{"formula": "Ag2Rh2TiS6", "sg": "C2/m", "xc": "DFT-r2SCAN", "remark": "has imaginary modes; without LO-TO splitting", "highest zone-center phonon [cm-1]": 336}
{"formula": "Ca2Pt3Si5", "sg": "Ibam", "xc": "DFT-r2SCAN", "reflectance (450 nm) [%]": 42, "reflectance (550 nm) [%]": 43, "reflectance (633 nm) [%]": 50, "reflectance (650 nm) [%]": 52}
{"formula": "Au2InGeTe4", "sg": "I-4", "xc": "r²SCAN+rVV10", "field gradient Vzz (In) [×10²¹ V/m²]": 0.10, "field gradient's asymmetry (In)": 0.00, "quadrupole coupling size (In) [MHz]": 1.95, "highest NQR line (In) [MHz]": 0.326, "field gradient Vzz (Ge) [×10²¹ V/m²]": -0.41, "field gradient's asymmetry (Ge)": 0.00}
{"formula": "Sn2GeSi9", "sg": "P3m1", "case": "+2.4% uniaxial strain along [0001]", "xc": "DFT-r2SCAN", "lowest optical phonon at the zone centre (negative if imaginary) [cm⁻¹]": 42.58}
{"formula": "Cu4ScS4", "sg": "I-42m", "xc": "DFT-r2SCAN", "resistivity times mean free path along worst axis [×10⁻¹⁶ Ω m²]": 24.8}
{"formula": "ordered Ba0.75Sr0.25Mg", "sg": "P4/mmm", "case": "+1.5% uniaxial strain along [001]", "xc": "DFT-r2SCAN", "remark": "doubtful", "energy relative to the unstrained cell [meV/atom]": 0.646}
{"formula": "CdAs2 (cadmium diarsenide)", "sg": "I4122", "xc": "r²SCAN+rVV10", "mean linear thermal expansion at 300 K [ppm/K]": 8.2, "mean linear thermal expansion from 300 to 1000 K [ppm/K]": 8.5, "fully quasi harmonic thermal expansion at 300 K [ppm/K]": 8.5, "mean Gruneisen parameter at 300 K": 0.72, "thermal pressure at 300 K [MPa/K]": 1.1, "zero point swelling [% of volume]": 0.32}
{"formula": "Bi3ScS6", "sg": "R-3", "xc": "r²SCAN+rVV10", "vibrational free energy (50 K) [meV/atom]": 30, "vibrational free energy (100 K) [meV/atom]": 24, "vibrational free energy (200 K) [meV/atom]": 2, "vibrational free energy (298 K) [meV/atom]": -30, "vibrational free energy (600 K) [meV/atom]": -173, "vibrational free energy (1000 K) [meV/atom]": -422}
{"formula": "Sr2SnAsP", "sg": "P21/m", "xc": "r²SCAN+rVV10", "electron mass (along b) [m_e]": 0.14, "electron mass (along c) [m_e]": 0.49, "electron mass (normal to the bc plane) [m_e]": 1.4}
{"formula": "ordered SnS0.2Se0.8", "sg": "C2/m", "xc": "SevenNet-0 (machine-learned potential)", "formation energy [eV/atom]": -0.43}
{"formula": "LaIrAs", "sg": "P63/mmc", "xc": "DFT-r2SCAN", "electrons per atom (filled shells, As 4s)": 1.5, "band centre from the Fermi level (filled shells, As 4s) [eV]": -11.57, "electrons per atom (filled shells, As 4p)": 3.6, "band centre from the Fermi level (filled shells, As 4p) [eV]": -3.78}
{"formula": "K2LiLaBr6", "sg": "P21/c", "xc": "r²SCAN+rVV10 shifted to the HSE06 gap", "refractive index at long wavelengths": 1.75, "electronic permittivity": 3.07, "refractive index at 589 nm": 1.78, "birefringence at long wavelengths": 0.006, "birefringence at 589 nm": 0.006, "Abbe number": 35}